Computed values

## junction between In0.6875Al0.3125As and In0.9375Al0.0625As0.1875P0.8125 on a (001) InP substrate
HSE06 + SOC results
conduction band offset of In0.9375Al0.0625As0.1875P0.8125 with respect to In0.6875Al0.3125As: 0.0346 eV
valence band offset of In0.6875Al0.3125As with respect to In0.9375Al0.0625As0.1875P0.8125: 0.268 eV
calculated energy gap of In0.6875Al0.3125As: 1.00 eV
calculated energy gap of In0.9375Al0.0625As0.1875P0.8125: 1.31 eV

## YPd7Zn5 [Imm2]
r²SCAN results
formation energy from the elements: -0.59 eV/atom

## YFe5Al7 [Imm2]
r2SCAN, from the Fermi surface results
mean plasma frequency: 3.04 eV

## SnHPO3 [Cc]
r2SCAN+rVV10 results
mean on-site force constant Φii of Sn: 162 N/m
mean on-site force constant Φii of H: 153 N/m
mean on-site force constant Φii of P: 943 N/m
mean on-site force constant Φii of O: 323 N/m

## strontium gold aluminum silicide Sr2AuAl4Si3 [P-4m2]
r²SCAN results
average interband ε₂ between 800 and 2500 nm: 28

## AgTaTeO6 [P-31c], conduction electrons
HSE06 + SOC results
maximum power factor divided by relaxation time at 300 K: 10 ×10¹⁰ W/(m K² s)
maximum power factor divided by relaxation time at 600 K: 21 ×10¹⁰ W/(m K² s)
maximum power factor divided by relaxation time at 900 K: 30 ×10¹⁰ W/(m K² s)

## P212121 KAs(001) on P21/c TaON(11-1)
r2SCAN+rVV10 with HSE06 band edges results
valence band offset of KAs with respect to TaON: 2.91 eV
conduction band offset of KAs with respect to TaON: 1.18 eV

## amorphous TiO2, Cr on Ti's site, mean over sites
r²SCAN results
remark: the same calculation in HSE06 failed its lab check; a learned potential made the glass
ε(2+/+) − Ev: 0.95 eV
ε(+/0) − Ev: 1.31 eV
ε(0/-) − Ev: 1.64 eV
ε(-/2-) − Ev: 2.91 eV
ε(2+/0) − Ev: 1.13 eV
ε(+/-) − Ev: 1.48 eV

## FePd7 [Fm-3m]
GGA-PBEsol results
K0: 202 GPa

## MgCoP4O12 [C2/c]
r2SCAN+U results
Vzz(Mg): 0.61 ×10²¹ V/m²
magnesium electric field gradient (EFG) asymmetry parameter: 0.32
modulus of the magnesium nuclear quadrupole coupling e²Qq/h: 2.93 MHz
highest Mg NQR frequency: 0.861 MHz
Vzz(Co): -9.03 ×10²¹ V/m²
cobalt electric field gradient (EFG) asymmetry parameter: 0.86

## ordered Mg0.75Zn0.25O(310) [Pm-3m], MgZnO2-terminated, with Mg2O2 beneath, from the bulk band edges
r²SCAN results
surface ionisation energy: 4.80 eV

## iridium phosphide IrP2 [Fdd2]
r²SCAN results
K0: 206 GPa

## baddeleyite-type HfO2, Li_i-C_O associate
r²SCAN results
ε(+/0) − Ev: 1.70 eV
ε(0/-) − Ev: 2.13 eV

## bixbyite Y2O3, V_O-mediated N_O diffusion, q=-1
RPA+ on HSE06's orbitals results
remark: At the highest saddle the closed shell isn't the lowest electronic state; The program warned of excitonic_instability and gap_may_close; this method missed its lab check
ΔEm for three-dimensional migration: 2.52 eV

## C7H13ClOPdS [P-1]
r2SCAN+rVV10 shifted to the HSE06 gap results
n (λ = 589 nm, E at 28° to a): 1.76
real part of the refractive index at 589 nm with the electric field 20° off the b axis: 1.93
refractive index (589 nm, 49° from c): 1.96

## XeBr2 [I4/mmm]
rVV10 results
remark: without LO-TO splitting
maximum zone-center phonon frequency (no LO-TO splitting): 261 cm^-1

## strontium tin selenide SrSn3Se4 [Pm]
r2SCAN + SOC results
remark: The undoped crystal's own electrons and holes change the coefficient by 10 μV/K or more up to 10¹⁸ per cm³ at 900 K, and the second set's often at heavier doping and lower temperature too. Those values hang on the gap, and on giving electrons and holes the same relaxation time. r2SCAN usually makes a gap too narrow. HSE06 gives these bands a gap of 0.83 eV
intrinsic conductivity normalised by the relaxation time τ at 600 K: 0.0051 ×10¹⁸ per Ω m s
intrinsic conductivity normalised by the relaxation time τ at 900 K: 0.091 ×10¹⁸ per Ω m s

## LaSeF [P-6m2]
r²SCAN results
K0: 86 GPa

## Hg4ZnSe2Te3 [R3m]
Stillinger-Weber (force field) results
K0: 48 GPa

## Cs2ZrGe2O7 [C2/c]
r2SCAN shifted to the HSE06 gap results
refractive index at 589 nm normal to the ab plane: 1.78
a-axis refractive index at 589 nm: 1.84
nb(589 nm): 1.85

## indium selenide In2Se5 [Cc]
r2SCAN+rVV10 and r2SCAN results
Raman shift of the strongest line: 229 cm^-1
percentage share of the strongest Raman line in the spectrum's area: 17
scattering efficiency of the strongest Raman line: 5400 ×10⁻⁹ per cm per sr
total Raman scattering efficiency: 32000 ×10⁻⁹ per cm per sr
mean optical dielectric constant: 7.71

## 413 MAX phase AlTi4N3(0001) deposited on monoclinic LaNbO4(22-1)
r2SCAN+rVV10 results
remark: this method failed a lab check: work of separation
W_sep: 2.50 J/m^2

## rubidium technetium phosphide Rb6TcP4 [P63mc]
r2SCAN+rVV10 results
nearest-neighbour bond length d(Tc–P): 2.26 angstrom
nearest-neighbour bond length d(Rb–P): 3.37 angstrom

## monolayer WS2 on Ag(100)
r2SCAN+rVV10 results
work of separation without relaxation: 0.677 J/m^2
interfacial spacing: 2.678 angstrom
work function Φ of the contact: 4.353 eV

## tantalum cobalt boride Ta3Co5B2 [P4/mbm]
r²SCAN results
volume: 11.5 Å³/atom

## bismuth indium gallium sulfide BiIn2GaS6 [P21/m]
r2SCAN+rVV10 results
phonon free energy Fph(50 K): 35 meV/atom
phonon free energy Fph(100 K): 31 meV/atom
phonon free energy Fph(200 K): 13 meV/atom
phonon free energy Fph(298 K): -16 meV/atom
phonon free energy Fph(600 K): -146 meV/atom
phonon free energy Fph(1000 K): -377 meV/atom

## ZrFeZn2 [Cmcm]
r2SCAN + SOC results
orbital moment of Zr for c-axis magnetisation: -0.002 μ_B
orbital moment of Fe for c-axis magnetisation: 0.054 μ_B

## ordered Sc2Se0.5S2.5 [C2/m]
r²SCAN results
modulus of rigidity: 34.7 GPa
Young's modulus: 86.5 GPa
Poisson's ratio σ: 0.25
density ρ: 3.14 g/cm³
B: 52.8 GPa
universal elastic anisotropy index: 0.86

## lanthanum zinc nitride La7Zn3N2 [Cmmm]
r²SCAN results
reflectivity (450 nm): 55 %
reflectivity (550 nm): 60 %
reflectivity (633 nm): 60 %
reflectivity (650 nm): 60 %

## La3Re2O9 [P-1]
r²SCAN results
E above hull: 0.0 meV/atom
E_coh: 6.64 eV/atom
density ρ: 7.95 g/cm³
ΔHf (incl. SOC): -2.887 eV/atom

## C16H14INO [P21]
r2SCAN+rVV10 results
effective mass of electrons at an angle of 10° to [10−1]: 2.5 m_0
electron effective mass along b: 5.6 m_0
effective mass of electrons at an angle of 13° to [101]: 11 m_0

## thorium ruthenium silicide ThRu3Si2 [P6/mmm], (20-21) slab
GGA-PBEsol results
surface formation energy: 2.07 J/m^2